compound & space group & system & functional & result \\
\hline
Sc₃PTe₂ & I4/mmm & constrained to the In₃PTe₂ lattice & DFT (PBEsol) & lowest optical phonon at the zone centre (negative if imaginary) 48.69 cm⁻¹ \\
MgZnCdSnSe4 & I-4 & - & Hartree-Fock & lowest optical phonon at the zone centre (negative if imaginary) 48.94 cm⁻¹ \\
Al2NP & Pmc21 & -2% biaxial strain in the (010) plane & DFT (r2SCAN) & lowest optical phonon at the zone centre (negative if imaginary) 148.1 cm⁻¹; mean lattice thermal conductivity at 300 K 67.00 W/(m K); mean lattice thermal conductivity at 300 K with a single isotope of each element 67.02 W/(m K) \\
ordered Sn₀.₅Ge₀.₅C₂ & Cm & - & PET-OMAD-S (machine-learned potential) & lowest optical phonon at the zone centre (negative if imaginary) 83.79 cm⁻¹ \\
SiBiSe₃ & P3̄1m & - & HSE06+D3 & lowest optical phonon at the zone centre (negative if imaginary) 30.80 cm⁻¹ \\
Au₂MgO₄ & I4₁/a & - & MACE-MPA-0 (machine-learned potential) & lowest optical phonon at the zone centre (negative if imaginary) -96.39 cm⁻¹ \\
tetragonal SrTiO3 & I4/mcm & +3.6% shear strain between [110] and [001] & PET-MAD-S 1.6 (machine-learned potential) & lowest optical phonon at the zone centre (negative if imaginary) -103.4 cm⁻¹ \\
In3AlP3Sb & R3m & - & PET-OMat-S (machine-learned potential) & lowest optical phonon at the zone centre (negative if imaginary) 36.55 cm⁻¹ \\
InGa2AlSb2As2 & Cm & -2% uniaxial strain along [001] & DFT (r2SCAN) & lowest optical phonon at the zone centre (negative if imaginary) 48.62 cm⁻¹ \\
GaIn₂As₂Sb & P3̄m1 & - & DFT (PBEsol) & lowest optical phonon at the zone centre (negative if imaginary) 58.87 cm⁻¹ \\
CuAg₉ & C2/m & - & DFT (PBEsol) & lowest optical phonon at the zone centre (negative if imaginary) 60.99 cm⁻¹ \\
A15 RhNb₃ & - & +1% equibiaxial strain in (111) & DFT (PBEsol) & lowest optical phonon at the zone centre (negative if imaginary) 104.1 cm⁻¹ \\
ordered In₂S₂Te₀.₅Se₀.₅ & Imm2 & - & MACE-MPA-0+D3(BJ) (machine-learned potential) & lowest optical phonon at the zone centre (negative if imaginary) 30.34 cm⁻¹ \\
ordered In₀.₂₅Ga₀.₇₅As₀.₅Sb₀.₅ & Amm2 & under 6 GPa pressure & DFT (PBEsol) & lowest optical phonon at the zone centre (negative if imaginary) 22.42 cm⁻¹ \\
TeI3 & Cm & on the lattice of TeBr3 & optB88-vdW & lowest optical phonon at the zone centre (negative if imaginary) 35.18 cm⁻¹ \\
ordered In₀.₂₅Ga₀.₇₅P₀.₂₅As₀.₇₅ & Amm2 & - & DFT (r2SCAN) & lowest optical phonon at the zone centre (negative if imaginary) 48.58 cm⁻¹ \\
Cd₂CaCs₂Se₄ & C2/m & (010) plane strained biaxially by -3%, remaining dimensions unchanged & DFT (PBEsol) & lowest optical phonon at the zone centre (negative if imaginary) 50.14 cm⁻¹; mean electronic relative permittivity 5.655; long-wavelength refractive index (mean over directions) 2.378 \\
AlAcK₂Se₄ & P2/m & - & DFT (PBEsol) & lowest optical phonon at the zone centre (negative if imaginary) 47.19 cm⁻¹ \\
ordered In₀.₂Ga₀.₂Al₀.₆N & R3m & - & DFT (r2SCAN) & lowest optical phonon at the zone centre (negative if imaginary) 78.81 cm⁻¹; mean lattice thermal conductivity at 300 K 83.82 W/(m K); lattice thermal conductivity across the c axis at 300 K 110.0 W/(m K); mean lattice thermal conductivity at 300 K with a single isotope of each element 86.22 W/(m K) \\
Zn4Se3Te & Pmm2 & - & DFT-LDA & lowest optical phonon at the zone centre (negative if imaginary) 54.58 cm⁻¹ \\
CaSrNBr & R3̄m & constrained to the SrCaNI lattice & DFT-LDA & lowest optical phonon at the zone centre (negative if imaginary) 40.80 cm⁻¹ \\
V₄Mg₂CN & P3̄m1 & - & hybrid DFT (HSE06) & lowest optical phonon at the zone centre (negative if imaginary) 75.00 cm⁻¹ \\
Pd₆MgCa & P4/mmm & - & PET-MAD-S 1.6 (machine-learned potential) & lowest optical phonon at the zone centre (negative if imaginary) 85.79 cm⁻¹ \\
Au₃Hf₂Mg & P4/mmm & under 2.5 GPa pressure & DFT (r2SCAN) & lowest optical phonon at the zone centre (negative if imaginary) 53.49 cm⁻¹ \\
Zr₂Hf₂As & P3̄m1 & - & SevenNet-l3i5 (machine-learned potential) & lowest optical phonon at the zone centre (negative if imaginary) 67.69 cm⁻¹ \\
GaB4As3Sb2 & R3m & - & DFT (r2SCAN) & lowest optical phonon at the zone centre (negative if imaginary) 22.49 cm⁻¹ \\
Ge₂BiSbTe₅ & Cm & - & PET-MAD-S 1.6 (machine-learned potential) & lowest optical phonon at the zone centre (negative if imaginary) -77.96 cm⁻¹ \\
CsKH2S2 & Pm & +2% biaxial strain in the (100) plane, other dimensions held & DFT (r2SCAN) & lowest optical phonon at the zone centre (negative if imaginary) 37.62 cm⁻¹; mean electronic relative permittivity 2.637; long-wavelength refractive index (mean over directions) 1.624 \\
AlLa₃S & Pm3̄m & constrained to the La₃ScS lattice & PET-OMat-S (machine-learned potential) & lowest optical phonon at the zone centre (negative if imaginary) 33.49 cm⁻¹ \\
PbSnSe2 & Pmmn & - & DFT (r2SCAN) & lowest optical phonon at the zone centre (negative if imaginary) -56.56 cm⁻¹ \\
ordered ZnS₀.₂Te₀.₈ & I4̄ & - & DFT (PBEsol) & lowest optical phonon at the zone centre (negative if imaginary) 64.13 cm⁻¹ \\
RbO₂Cl & Cmcm & +1.8% [001]/[100] shear strain & DFT (r2SCAN) & lowest optical phonon at the zone centre (negative if imaginary) 25.49 cm⁻¹; mean electronic relative permittivity 2.454; long-wavelength refractive index (mean over directions) 1.567 \\